Formula & Space group & Case & Functional & Remark & Result \\
\hline
Zn4V2O9 & P21 & Zn on V's site, site 2a at 0.14 0.17 0.0 & r2SCAN with HSE06 band edges & - & N_unpaired (q = +2) 3; N_unpaired (q = +1) 0.00; N_unpaired (q = 0) 1; N_unpaired (q = -2) 1; N_unpaired (q = -3) 0.00 \\
La5Na3Cl18 & P-6 & - & r2SCAN+rVV10 & - & mean net atomic charge of Na from Bader analysis 0.90 e; mean net atomic charge of La from Bader analysis 2.13 e; mean net atomic charge of Cl from Bader analysis -0.74 e \\
glassy Ba–Pb–Te–O (15.4 at.% Ba, 9.6 at.% Pb, 16.7 at.% Te and 58.3 at.% O) & - & - & r2SCAN+rVV10 & a learned potential made the glass & density (d) 5.846 g/cc; elastic modulus 32.260 GPa; ⟨CN_cation⟩ 4.902; average bond length 2.452 angstrom; ΔE_form -1.861 eV atom⁻¹ \\
β-mercury(II) chromate & - & - & r2SCAN + SOC & - & intrinsic Seebeck coefficient along the a axis at 900 K -215 μV/K; intrinsic Sbb(900 K) -114 μV/K; c-axis Seebeck coefficient αc (undoped, T = 900 K) -47 μV/K \\
AlCo2Y & Pmma & - & r2SCAN & - & imaginary part of the interband dielectric function at 0.5 eV 61; imaginary part of the interband dielectric function at 0.75 eV 60; imaginary part of the interband dielectric function at 1 eV 36; imaginary part of the interband dielectric function at 1.25 eV 27; imaginary part of the interband dielectric function at 1.5 eV 22; imaginary part of the interband dielectric function at 2 eV 21 \\
Ba2O & P4/nmm & - & r2SCAN & - & lowest principal plasma energy 0.67 eV; Ep,mid/Ep,max of the three principal plasma energies 1; flat-surface solar absorptance 55 %; daylight transmittance at a film thickness of 10 nm 59 %; Q_LSP (−ε′/ε″) at 633 nm 0.00; reflectance at 633 nm 37 % \\
CsReH2Br8 & C2/m & - & r2SCAN+rVV10 & - & net spin moment 0.2 μB/atom \\
Ce2Co4GeP3 & P-4m2 & - & r2SCAN & - & DOS at EF 0.52 per eV per atom \\
GaZn2Au2Ca & P-3m1 & - & r2SCAN & - & shear modulus μ 18.9 GPa; Young's modulus E 52.0 GPa; Poisson's ratio σ 0.38; theoretical density 9.21 g/cc; bulk modulus under hydrostatic loading 62.3 GPa; universal anisotropy index A^U 1.3 \\
Cd2Ba2Sb3 & C2/m & - & r2SCAN+rVV10 shifted to the HSE06 gap & - & calculated blueshift of the absorption onset from the bandgap 0.04 eV; direct absorption onset at α = 10 μm⁻¹ 1.49 eV; direct absorption coefficient at 589 nm 20 per μm; ideal PCE at 0.5 μm absorber thickness (direct transitions only) 12.6 % \\
AcHI & R-3m & - & r2SCAN+rVV10 & - & ρλ along the worst axis 838 ×10⁻¹⁶ Ω m² \\
La2Y2CBi2 & I4/mmm & - & r2SCAN+rVV10 & - & λ_dip (reflectance) 720 nm; R at the reflectance dip 30 % \\
C14H14BrFO & P1 & - & HSE06 & - & calculated minimum vertical gap between the valence and conduction bands 4.28 eV; calculated Eg^SOC 4.28 eV \\
ZnRh2B2 & I4/mmm & - & r2SCAN & - & stiffness coefficient c11 336 GPa; stiffness coefficient c12 143 GPa; stiffness coefficient c13 162 GPa; stiffness coefficient c33 320 GPa; stiffness coefficient c44 130 GPa; stiffness coefficient c66 89.2 GPa \\
ML ZrSe2 on a NbSe2 electrode & - & - & r2SCAN+rVV10 with HSE06 band edges & this method failed a lab check: a barrier's change between two contacts, against spectra & n-type Schottky barrier 0.751 eV; p-type Schottky barrier 0.292 eV \\
TbSbTe & Pnma & - & r2SCAN & - & bulk elastic modulus 64 GPa \\